Computed values

rev-vdW-DF2 predicts that La₅CSe₄ [I4, No. 79] has a mean density of states in a window of roughly ±0.4 eV centred on EF of 0.433 states/eV per atom. hybrid DFT (HSE06) gives CoPt₃Si₈ [Pm-3m, No. 221] a mean density of states in a window of roughly ±0.4 eV centred on EF of 0.135 states/eV per atom.